Simulation summary

At the DFT-PBEsol level, Ag2Al (Pmmn, No. 59) (biaxially strained by -0.5% in the (001) plane) shows an average DOS within approximately ±0.2 eV of the Fermi level of 0.314 states/eV per atom, an E_strain of 0.349 meV per atom and a mean in-plane stress (negative in compression) of -0.784 GPa. At the r2SCAN+rVV10 with HSE06 band edges level, 1L-PdSe2 on a TaN(100) electrode (remark: the sheet didn't stay whole; this method failed a lab check: a barrier's change between two contacts, against spectra) shows a barrier height ΦBn of 0.866 eV and a barrier height ΦBp of 1.38 eV. According to DFT (r2SCAN), UPtAl (P-62m, No. 189) has a worst-axis ρ0λ of 58.5 ×10⁻¹⁶ Ω m². According to DFT (r2SCAN), Sn3GeO8 (Immm, No. 71) has a G-modulus of 102 GPa, a Young's modulus (Y) of 264 GPa, a Poisson's ratio (μ) of 0.29, a crystallographic density Dx of 6.77 g/cc, a modulus of hydrostatic compression of 208 GPa and a universal anisotropic index of 1.9. According to r2SCAN + spin-orbit coupling, n-type carriers in BiScO3 (R3c, No. 161) has a maximum power factor divided by relaxation time at 300 K of 9.9 ×10¹⁰ W/(m K² s), a maximum power factor divided by relaxation time at 600 K of 23 ×10¹⁰ W/(m K² s) and a maximum power factor divided by relaxation time at 900 K of 33 ×10¹⁰ W/(m K² s). At the r2SCAN+rVV10 level, bcc Li(110)/cubic PrB6(111) shows an ideal work of separation of 1.46 J/m^2, a shortest nearest-neighbour distance across the interface of 2.23 Å and a contact potential difference of -0.879 eV. At the r2SCAN's bands fitted to HSE06's (with spin-orbit coupling) level, CdSb2 (I4122, No. 98) (temperature: 600, bands: hse06, carriers: holes, doping: 19) shows an Eg of the adopted band structure in HSE06 with spin-orbit interaction of 0.33 eV. According to G₀W₀@r2SCAN, with the vacuum from r2SCAN, the (011) face of AsSe2S (P1, No. 1) has a surface quasiparticle ionisation energy (IE) from G_0W_0 of 6.60 eV and a surface EA (G0W0) of 4.22 eV. At the vdW-DF3-opt2 level, corundum-type Ti2O3 shows a spin moment per Ti atom of 0.00 Bohr magnetons. At the r2SCAN+rVV10 level, the (100) face of La2PS (P4/mmm, No. 123) (top layer half a layer of LaS, then LaP) shows a scalar surface stress ½ Tr f (positive if tensile) of 0.8 N/m. According to hybrid DFT (HSE06), Cs2NaFe(CN)6 (P21/c, No. 14) has a calculated minimum direct band gap of 3.08 eV. According to HSE06 + spin-orbit coupling, n-type carriers in BiBO3 (P21/c, No. 14) has a S at carrier concentration 1e+18 cm⁻³ and T = 600 K of -793 μV/K, a S at carrier concentration 1e+19 cm⁻³ and T = 600 K of -595 μV/K, a S at carrier concentration 1e+20 cm⁻³ and T = 600 K of -396 μV/K and a S at carrier concentration 1e+21 cm⁻³ and T = 600 K of -199 μV/K. According to DFT (r2SCAN), Sc2NiRh (P4/mmm, No. 123) has a Sc 3d electron count per atom (filled states) of 1.9, an occupied Sc 3d band centre relative to EF of -2.45 eV, a Ni 3d electron count per atom (filled states) of 8.9, an occupied Ni 3d band centre relative to EF of -2.03 eV, a Rh 4d electron count per atom (filled states) of 8.4 and an occupied Rh 4d band centre relative to EF of -2.99 eV. At the r2SCAN+rVV10 level, the (100) surface of AuIrTe4 (P2/m) shows an E_vac − EF of 5.23 eV. According to DFT (r2SCAN), Mn5Co3 (Cmmm) has an electronic DOS at the Fermi energy of 0.25 per eV per atom. According to r2SCAN+rVV10, InAtBr2 (C2/m, No. 12) has a formation enthalpy of -0.81 eV atom⁻¹. At the DFT (r2SCAN) level, HgGa4As4S (R3m, No. 160) shows an energy separation between the two highest valence bands of 0.00 eV. According to PET-MAD-S 1.6+D3(BJ) (machine-learned potential), PdPtSn2S8 (P-1) (+3.6% biaxial strain in the (100) plane) has an average volume per atom of 21.8 Å³ per atom. According to DFT (r2SCAN), LaYO2Te (I4mm, No. 107) (300 K) has a κL along a of 6.7 W/mK, a b-axis lattice thermal conductivity of 6.7 W/mK and a lattice part of the thermal conductivity along c of 2.4 W/mK. According to r2SCAN with HSE06 band edges, an O vacancy (V_O) in BaNdGaO4 (P212121, No. 19) (Wyckoff position 4a (0.24, 0.45, 0.3)) (remark: further charges may be stable) has a PL band width W(300 K) for hole capture by the 0 state of 0.65 eV. At the r2SCAN+rVV10 shifted to the HSE06 gap level, Tl2AgIrCl6 (Fm-3m, No. 225) shows a long-wavelength limit of the optical refractive index n∞ of 2.21, a high-frequency dielectric constant of 4.88, a refractive index n (λ = 589 nm) of 2.31, a direct optical absorption onset E_onset at 1 μm⁻¹ of 3.82 eV, a calculated excess of the optical onset over the energy gap of 1.62 eV and a direct optical absorption onset E_onset at 10 μm⁻¹ of 4.05 eV. According to DFT (r2SCAN), Rh2PtIn3 (P-3m1, No. 164) has a spectral extent of optical hyperbolicity of 0.00 eV and an absorptive part ε2 of the interband dielectric function averaged from 800 to 2500 nm of 18. At the DFT (r2SCAN) level, CaNi2In3 (Cmcm, No. 63) shows an electronic DOS at the Fermi energy of 0.45 per eV per atom. At the r2SCAN+U shifted to the HSE06 gap level, Ca2NiF6 (P42/mnm, No. 136) shows a long-wavelength limit of the optical refractive index n∞ of 1.45, a high-frequency dielectric constant of 2.12, a refractive index n (λ = 589 nm) of 1.46, a zero-frequency electronic birefringence Δn(0) of 0.025, a Δn at 589 nm of 0.025 and an Abbe number of 87.